Calculated properties

compound; symmetry; system; theory; remark; result
rutile-type iridium dioxide; -; -; mBEEF; -; density of states within about 0.4 eV of the Fermi energy 0.467 states/eV per atom
TiPd7; C2/m; Au on the Pd site (AuPd) (next to 12 Pd), 1 of 28 replaced; DFT-HSE06; -; density of states within about 0.4 eV of the Fermi energy 0.473 states/eV per atom
Ca4Ir2InGaN2; I4/mmm; -; rMS-RPBEl; -; density of states within about 0.4 eV of the Fermi energy 0.463 states/eV per atom
A15 triniobium germanide; Pm-3n; -; PBEsol+SOC; -; density of states within about 0.4 eV of the Fermi energy 1.122 states/eV per atom
Ag3Rh3Ir6Al4; Cm; 2 GPa; r2SCAN+SOC; -; density of states within about 0.4 eV of the Fermi energy 0.780 states/eV per atom
SrMg2CuIn; I4mm; -; DFT-HSE06; -; density of states within about 0.4 eV of the Fermi energy 0.487 states/eV per atom
LaAu6; C2/c; neutral La vacancy defect (VLa), simulation box of 28 atoms; DFT-PBEsol; -; density of states within about 0.4 eV of the Fermi energy 0.356 states/eV per atom
Sr2HfZrP4; Cmmm; P2/m ordering, 62% unlike pairs; DFT-PBEsol; -; "density of states within about 0.4 eV of the Fermi energy 0.255 states/eV per atom; energy per atom referenced to the P2/m-ordered phase with 46% unlike pairs 297.3 meV per atom"
Sr2Pd4GeBi3; P-4m2; neutral Bi vacancy (5-fold site), 30-atom cell; DFT-PBEsol; -; density of states within about 0.4 eV of the Fermi energy 0.554 states/eV per atom
CoRh3Cu4Al8; Imm2; under biaxial strain of +1.5% in the (001) plane, other dimensions fixed; DFT-HSE06; -; density of states within about 0.4 eV of the Fermi energy 0.087 states/eV per atom
CdHgSn2Se2; Pccm; 1/1 SL; DFT-r2SCAN; doubtful: the k-mesh, or the interpolation on it, may be too coarse; density of states within about 0.4 eV of the Fermi energy 0.163 states/eV per atom
TaCoS5; Cmcm; -; optB88-vdW; -; density of states within about 0.4 eV of the Fermi energy 0.718 states/eV per atom
Nb2In; I4/mmm; Ta on the Nb site (TaNb), 1 of 18 replaced; DFT-HSE06; -; density of states within about 0.4 eV of the Fermi energy 0.573 states/eV per atom
PdCuIn4; I422; -; WC; -; density of states within about 0.4 eV of the Fermi energy 0.384 states/eV per atom
Pt2P; P4/mmm; -; SCAN+rVV10; -; density of states within about 0.4 eV of the Fermi energy 0.315 states/eV per atom
TiWAg3Al3; Pmmm; -; DFT-PBEsol; -; density of states within about 0.4 eV of the Fermi energy 0.686 states/eV per atom